Calculated properties

Ti11CuP8 in Pbam by DFT-r2SCAN -> unit cell volume (40 atoms) 595.2 Å³, volume per atom 14.88 Å³
Y6NiGa3Ge2 in P21/m by DFT-r2SCAN -> unit cell volume 552.0 Å³, number of formula units Z 2, volume per atom 23.00 Å³
Tl3YBi2Te6 in C2/m by r2SCAN+rVV10 -> unit cell volume (Z = 2) 831.4 Å³
Ac3Cu4Si4 in I4/mmm by DFT-r2SCAN -> unit cell volume 456.1 Å³, number of formula units Z 2
ScIr3B in Pm-3m by DFT-PBEsol -> unit cell volume 68.90 Å³, number of atoms in the cell 5, volume per atom 13.78 Å³
LaYO3 in P3m1 by PET-MAD-S 1.6 (machine-learned potential) -> unit cell volume (Z = 1) 74.90 Å³
thiogallate-type CdAl2S4 by r2SCAN+rVV10 -> unit cell volume (Z = 2) 312.5 Å³
ZrRhPdCu in Pmmm by TPSS -> unit cell volume 60.25 Å³, number of formula units Z 1, volume per atom 15.06 Å³